Compound & Space group & Theory & Result \\
\hline
trigonal NiPt7Cu4 & P-3m1 & r2SCAN & states at the Fermi level per eV per atom of its element (Ni 3d) 0.52; states at the Fermi level per eV per atom of its element (Pt 5d) 0.69; states at the Fermi level per eV per atom of its element (Cu 3d) 0.24 \\
HfRhZn3 & P21/m & r2SCAN & states at the Fermi level per eV per atom of its element (Hf 5d) 0.52; states at the Fermi level per eV per atom of its element (Rh 4d) 0.22; states at the Fermi level per eV per atom of its element (Zn 3d) 0.008 \\
ScZr2TiCo2 & Ibam & r2SCAN & states at the Fermi level per eV per atom of its element (Sc 3d) 0.57; states at the Fermi level per eV per atom of its element (Zr 4d) 0.96; states at the Fermi level per eV per atom of its element (Ti 3d) 0.76; states at the Fermi level per eV per atom of its element (Co 3d) 0.58 \\
orthorhombic Y2AlSi2 & Immm & r2SCAN & states at the Fermi level per eV per atom of its element (Y 4d) 0.73; states at the Fermi level per eV per atom of its element (Al 3p) 0.15; states at the Fermi level per eV per atom of its element (Si 3p) 0.20 \\
tetragonal Hf2TiGa & P4/mmm & r2SCAN & states at the Fermi level per eV per atom of its element (Hf 5d) 0.74; states at the Fermi level per eV per atom of its element (Ti 3d) 0.97; states at the Fermi level per eV per atom of its element (Ga 4s) 0.018; states at the Fermi level per eV per atom of its element (Ga 4p) 0.23 \\
orthorhombic CaNiIn & Pnma & r2SCAN & states at the Fermi level per eV per atom of its element (Ca 3d) 0.30; states at the Fermi level per eV per atom of its element (Ni 3d) 0.56; states at the Fermi level per eV per atom of its element (In 5s) 0.051; states at the Fermi level per eV per atom of its element (In 5p) 0.58 \\
rhombohedral Sc4IrCu2Ga & R-3m & r2SCAN & states at the Fermi level per eV per atom of its element (Sc 3d) 0.67; states at the Fermi level per eV per atom of its element (Ir 5d) 0.12; states at the Fermi level per eV per atom of its element (Cu 3d) 0.12; states at the Fermi level per eV per atom of its element (Ga 4s) 0.011; states at the Fermi level per eV per atom of its element (Ga 4p) 0.30 \\
monoclinic NiMnFeS3 & P21/m & r2SCAN+rVV10 & states at the Fermi level per eV per atom of its element (Ni 3d) 0.17; states at the Fermi level per eV per atom of its element (Mn 3d) 0.026; states at the Fermi level per eV per atom of its element (Fe 3d) 0.29; states at the Fermi level per eV per atom of its element (S 3p) 0.060 \\
tetragonal TaPd2Pt & I-4m2 & r2SCAN & states at the Fermi level per eV per atom of its element (Ta 5d) 0.56; states at the Fermi level per eV per atom of its element (Pd 4d) 0.14; states at the Fermi level per eV per atom of its element (Pt 5d) 0.12 \\
monoclinic Ba4Au5Ge3 & Cm & r2SCAN & states at the Fermi level per eV per atom of its element (Ba 5d) 0.31; states at the Fermi level per eV per atom of its element (Au 5d) 0.054; states at the Fermi level per eV per atom of its element (Ge 4s) 0.035; states at the Fermi level per eV per atom of its element (Ge 4p) 0.38 \\
trigonal TaMo3Fe8 & P3m1 & r2SCAN & states at the Fermi level per eV per atom of its element (Ta 5d) 0.58; states at the Fermi level per eV per atom of its element (Mo 4d) 0.69; states at the Fermi level per eV per atom of its element (Fe 3d) 0.46 \\
orthorhombic Zr3SnO & Cmcm & r2SCAN & states at the Fermi level per eV per atom of its element (Zr 4d) 0.79; states at the Fermi level per eV per atom of its element (Sn 5s) 0.014; states at the Fermi level per eV per atom of its element (Sn 5p) 0.16; states at the Fermi level per eV per atom of its element (O 2p) 0.091 \\
tetragonal BaZn2GaAl & I4mm & r2SCAN & states at the Fermi level per eV per atom of its element (Ba 5d) 0.65; states at the Fermi level per eV per atom of its element (Zn 3d) 0.012; states at the Fermi level per eV per atom of its element (Ga 4s) 0.040; states at the Fermi level per eV per atom of its element (Ga 4p) 0.55; states at the Fermi level per eV per atom of its element (Al 3p) 0.52 \\
Ca2CrNi3P4 & P-4m2 & r2SCAN & states at the Fermi level per eV per atom of its element (Ca 3d) 0.14; states at the Fermi level per eV per atom of its element (Cr 3d) 0.60; states at the Fermi level per eV per atom of its element (Ni 3d) 0.45; states at the Fermi level per eV per atom of its element (P 3p) 0.24 \\
hexagonal Ti6RhAl2 & P-62m & r2SCAN & states at the Fermi level per eV per atom of its element (Ti 3d) 1.05; states at the Fermi level per eV per atom of its element (Rh 4d) 0.23; states at the Fermi level per eV per atom of its element (Al 3p) 0.25 \\
monoclinic ZnIn4Ga3 & C2/m & r2SCAN & states at the Fermi level per eV per atom of its element (Zn 3d) 0.012; states at the Fermi level per eV per atom of its element (In 5s) 0.11; states at the Fermi level per eV per atom of its element (In 5p) 0.31; states at the Fermi level per eV per atom of its element (Ga 4s) 0.098; states at the Fermi level per eV per atom of its element (Ga 4p) 0.29 \\